DFT results

Crystal; Symmetry; System; Functional; Remark; Result; experimental value
alpha-zirconium nitride iodide; Pmmn; -; HSE06; -; "calculated minimum direct band gap 2.16 eV; calculated SOC-corrected band gap 2.00 eV"; -
Ca2MnSbO6; P-1; -; r2SCAN+U; -; abs(m_spin) on Mn (SOC) 3.35 Bohr magnetons; -
Bi2GeS4; R-3m; -; r2SCAN + SOC; The undoped crystal's own electrons and holes change the coefficient by 10 μV/K or more up to 10¹⁸ per cm³ at 600 K and up to 10¹⁹ at 900 K, and the second set's often at heavier doping and lower temperature too. Those values hang on the gap, and on giving electrons and holes the same relaxation time. r2SCAN usually makes a gap too narrow. HSE06 gives these bands a gap of 0.73 eV; "Seebeck coefficient S (undoped, DOS scattering, 300 K) -738 μV K⁻¹; Seebeck coefficient S (undoped, DOS scattering, 600 K) -382 μV K⁻¹; Seebeck coefficient S (undoped, DOS scattering, 900 K) -259 μV K⁻¹"; -
CuZn6Al2; C2/m; -; r²SCAN; -; "CIELAB lightness L* 90; redness (a*) -2; CIE 1976 b* coordinate -1; CIELAB chroma 2"; -
VS2 (vanadium disulfide); P-6m2; -; r2SCAN+rVV10; -; "energy above the convex hull 35 meV atom⁻¹; crystal binding energy relative to isolated atoms 4.72 eV/atom; density 3.32 g/cm3"; -
HgGaAlS4; I-4; -; r²SCAN; -; "Al–S nearest-neighbor distance 2.26 angstrom; Ga–S nearest-neighbor distance 2.29 angstrom; Hg–S nearest-neighbor distance 2.56 angstrom"; -
Na2CeYS4; P2/m; -; r²SCAN; -; calculated minimum direct band gap 0.70 eV; -
Ge35As30Se35 glass; -; -; r2SCAN+rVV10; a learned potential made the glass; "density 4.696 g/cm3; Young's modulus E 30.543 GPa; mean coordination number (MCN) 2.993; mean bond distance 2.450 angstrom; ΔE_f -0.049 eV/atom"; -
NaCoF3; Pnma; at 300 K; r2SCAN+U; -; "lattice thermal conductivity 2.6 W m-1 K-1; isotopically pure lattice thermal conductivity 2.6 W m-1 K-1; lattice thermal conductivity at a grain size of 100 nm 2.3 W m-1 K-1; phonon thermal diffusivity 0.83 mm²/s; isochoric heat capacity per unit volume 3.11 MJ/(m³ K); heat-capacity-weighted anharmonic linewidth-to-frequency ratio in percent 5.2"; -
Ga2Al2BP5; R3m; +0.5% equibiaxial strain in (10-10); GFN1-xTB (tight binding); -; "energy relative to the unstrained structure 0.456 meV atom⁻¹; avg. in-plane stress (+ = tension) 0.734 GPa"; -
Ni3Ir; I4/mmm; -; r²SCAN; -; calculated SOC-corrected band gap 0.00 eV; -
Li2BaCaP2; P-3m1; -; PBEsol; -; cell volume per atom 21.6 Å³ per atom; -
SrPdGe2; Cmcm; -; r²SCAN; -; cell volume per atom 21.7 Å³ per atom; -
AlNb3(PO4)6; R3; -; r²SCAN; -; compression modulus 90 GPa; -
NiMnTeO6; P42nm; -; r2SCAN+U and HSE06; -; "ν of the strongest IR band 494 1/cm; absolute infrared intensity of the most intense band 2602 km/mol; total infrared intensity 8671 km/mol; highest longitudinal-optic (LO) polar mode frequency 774 1/cm"; -
YAlSe3; Pm; -; r2SCAN+rVV10; -; "band gap pressure coefficient -74.3 meV/GPa; calculated band-gap deformation potential dE_g/d ln V 1.63 eV; calculated change in the smallest direct energy gap per unit volumetric strain 1.18 eV; bulk modulus of elasticity 22.0 GPa"; -
Ir2MnAl; P4/mmm; -; r²SCAN; -; electronic density of states at the Fermi level N(E_F) 0.41 per eV per atom; -
ReFeP; Pnma; -; r²SCAN; -; net magnetic moment μ 0.00 Bohr magnetons per atom; -
CsMnCl3·2H2O; Pcca; -; r2SCAN+U; -; net magnetic moment μ 0.00 Bohr magnetons per atom; -
amorphous Si65Al18B17 oxynitride with 64% N; -; -; r2SCAN+rVV10; a learned potential made the glass; "harmonic phonon specific heat at 100 K 0.188 J/g·K; harmonic phonon specific heat at 150 K 0.345 J/g·K; harmonic phonon specific heat at 200 K 0.492 J/g·K; harmonic phonon specific heat at 250 K 0.620 J/g·K; harmonic phonon specific heat at 300 K 0.728 J/g·K; harmonic phonon specific heat at 400 K 0.893 J/g·K"; -
Cu2WSe4 (copper tungsten selenide); P-42m; -; r2SCAN+rVV10; -; "energy above the convex hull 14 meV atom⁻¹; crystal binding energy relative to isolated atoms 4.28 eV/atom; density 6.22 g/cm3; formation enthalpy with spin-orbit coupling -0.350 eV/atom"; -
monoclinic cobalt diarsenide; -; -; r²SCAN; -; enthalpy of formation -0.28 eV/atom; formation enthalpy -92.1 kJ/mol
GaS (gallium(II) sulfide); Pnnm; (100) face, film 10.4 angstroms in thickness; r²SCAN; -; "mean NN distance 2.342 angstrom; film thickness (nucleus to nucleus) 8.047 angstrom; closest atom–atom distance 2.313 angstrom"; -
Ba5Ga5Ge; P-6m2; -; r²SCAN; -; interband ε_2 averaged over 800–2500 nm 20; -
La3Pt4Ge2; C2/m; -; r²SCAN; -; "germanium 4s occupation number per atom 1.4; centre of gravity of the occupied Ge 4s states with respect to the Fermi energy -8.89 eV; germanium 4p occupation number per atom 2.9; centre of gravity of the occupied Ge 4p states with respect to the Fermi energy -2.90 eV"; -
SrCu6Sb2; P4/mmm; -; r²SCAN; -; density of states at the Fermi level with spin-orbit coupling 0.32 per eV per atom; -
Ag5Se2F2; C2/m; -; r²SCAN; -; worst-axis ρ_0λ 78.2 ×10⁻¹⁶ Ω m²; -
orthorhombic GeS2; Fdd2; -; r2SCAN+rVV10 and r2SCAN; -; "11 component of the elastic stiffness tensor in Voigt notation 56.0 GPa; 12 component of the elastic stiffness tensor in Voigt notation 12.4 GPa; 13 component of the elastic stiffness tensor in Voigt notation 19.6 GPa; 22 component of the elastic stiffness tensor in Voigt notation 72.4 GPa; 23 component of the elastic stiffness tensor in Voigt notation 7.5 GPa; 33 component of the elastic stiffness tensor in Voigt notation 23.4 GPa"; -
BaPtF6 (barium hexafluoroplatinate); R-3; -; GW (G0W0 from HSE06); -; calculated band gap E_g 7.42 eV; -
YBiS3; P21/m; -; r2SCAN+rVV10; -; "mean phonon frequency ⟨ω⟩ for Y atoms 141 1/cm; mean phonon frequency ⟨ω⟩ for Bi atoms 81 1/cm; mean phonon frequency ⟨ω⟩ for S atoms 219 1/cm"; -
Ba2Pd5Ge4; Cmce; -; r²SCAN; -; "Pd–Ge nearest-neighbor distance 2.48 angstrom; Ba–Pd nearest-neighbor distance 3.27 angstrom"; -
Ca2Mg3Cu2Ga; Cm; -; r²SCAN; -; 46 component of the elastic stiffness tensor in Voigt notation 3.0 GPa; -